DFT results

Task: estimate the CHGNet 0.3.0 (machine-learned potential) result for MAX-phase GaV₂C.
Answer: cell volume V 96.74 Å³ and number of formula units Z 2

Task: estimate the DFT-r2SCAN result for NaPS₃ [P2₁, no. 4].
Answer: unit-cell volume (10 atoms) 239.8 Å³

Q: What does DFT-r2SCAN give for rhombohedral lanthanum tungsten nitride?
A: The cell volume (hexagonal axes, Z = 6) is 389.1 Å³.

Task: estimate the SevenNet-0 (machine-learned potential) result for GaAl₂InO₆ [Cm, no. 8].
Answer: volume of the conventional unit cell (20 atoms) 223.1 Å³

Task: estimate the DFT-r2SCAN result for ReNb₂B₂ [P4/mbm, no. 127].
Answer: volume of the conventional unit cell 120.0 Å³ and number of formula units Z 2

Task: estimate the MACE-MPA-0 (machine-learned potential) result for ZnMg₂S₃ [Immm, no. 71].
Answer: conventional cell volume 207.9 Å³ and number of formula units Z 2

Q: What does r2SCAN+D3(BJ) give for LuFClI [R3m, no. 160]?
A: The cell volume (hexagonal axes, 12 atoms) is 284.4 Å³.

Task: estimate the r2SCAN+rVV10 result for Cs2Sb4S7 [P21/c].
Answer: unit cell volume 1568 Å³, number of formula units Z 4 and volume per atom 30.16 Å³

Q: What does DFT-r2SCAN give for S [P3221]?
A: The unit cell volume is 81.95 Å³ and the number of atoms in the cell is 3.

Task: estimate the DFT-r2SCAN result for TiMg₅ [Pmma, no. 51].
Answer: conventional cell volume 255.5 Å³ and number of formula units Z 2

Task: estimate the r2SCAN+SOC result for NbTaBaO₆ [Cm, no. 8].
Answer: conventional cell volume 282.1 Å³, number of formula units Z 2 and volume per atom 15.67 Å³

Q: What does PBE+D3(BJ) give for paraguanajuatite (bismuth triselenide)?
A: The unit cell volume (hexagonal axes) is 422.5 Å³ and the number of atoms in the cell is 15.